Simulation summary

Task: estimate the r2SCAN+rVV10 result for ordered Zr0.5Ti0.5S2 in #12.
Answer: phonon free energy Fph(50 K) 41 meV/atom, phonon free energy Fph(100 K) 38 meV/atom, phonon free energy Fph(200 K) 24 meV/atom, phonon free energy Fph(298 K) 0.0 meV/atom, phonon free energy Fph(600 K) -115 meV/atom and phonon free energy Fph(1000 K) -326 meV/atom